Computed values

formula & symmetry & case & theory & remark & result \\
\hline
NpO8Se2Sr & P-1 & - & r2SCAN+U & - & magnitude of ms(Np) with SOC 0.72 μ_B \\
Bi7C12Fe8La21 & Fm-3m & - & r2SCAN & - & mean Bader charge on lanthanum atoms 1.44 e; mean Bader charge on iron atoms 0.29 e; mean Bader charge on carbon atoms -1.70 e; mean Bader charge on bismuth atoms -1.76 e \\
In2Se4SrU & P2/m & - & r2SCAN+rVV10 & - & atomic volume 30.0 Å3/atom \\
LiIn3GaP3TeS & P2 & - & r2SCAN+rVV10 & - & bulk modulus 55 GPa \\
Zr3Mo2Ge3 & P63/mcm & - & r2SCAN & - & atomic volume 17.7 Å3/atom \\
Hf2N2S & Immm & nitrogen self-interstitial (N_i) & r2SCAN with HSE06 band edges & - & (0/-1) CTL above the VBM 1.02 eV; (0/-1) CTL below the CBM 2.18 eV; (-1/-3) CTL above the VBM 2.89 eV; (-1/-3) CTL below the CBM 0.32 eV \\
C4H3CuI2N2 & P212121 & - & r2SCAN+rVV10 & - & energy above hull (E_hull) 299 meV atom⁻¹; cohesive energy per atom 4.47 eV atom⁻¹; density ρ 3.43 g/cm^3; formation energy E_f calculated with spin–orbit coupling (SOC) 0.071 eV atom⁻¹ \\
MnH2CPO6 & C2/m & - & r2SCAN+U & - & magnetization M 0.00 Bohr magnetons per atom \\
Au5Pd6Sb & Immm & - & r2SCAN & - & per-atom electron population of the occupied Pd(4d) states 9.4; occupied Pd 4d band centre relative to EF -2.61 eV; per-atom electron population of the occupied Au(5d) states 9.7; occupied Au 5d band centre relative to EF -4.02 eV; per-atom electron population of the occupied Sb(5s) states 1.6; occupied Sb 5s band centre relative to EF -10.42 eV \\
AlMg3 & Pm-3m & - & HSE06 & - & atomic volume 21.0 Å3/atom \\
Ba2O6Pb2Zr & R-3 & - & r2SCAN with independent particles and HSE06's gap, at 589 nm & - & Δn at 589 nm (for hν < direct Eg) 0.029; real part of the refractive index at 589 nm (provided the direct gap exceeds the photon energy) 2.09 \\
anatase (O2Ti) & - & silver interstitial defect (Ag_i), at the defect's most favorable μ limit & r2SCAN with HSE06 band edges & further charges may be stable & defect formation energy at mid-gap 1.84 eV \\